1. ScGe2NbO8 (space group I-4): GGA-PBEsol bulk modulus B0 216 GPa
2. TaNbRu4Co2 (space group P4/mmm), neutral Ta on the Nb site, 32-atom host supercell: r²SCAN density of states within about 0.4 eV of the Fermi energy 1.004 states/eV per atom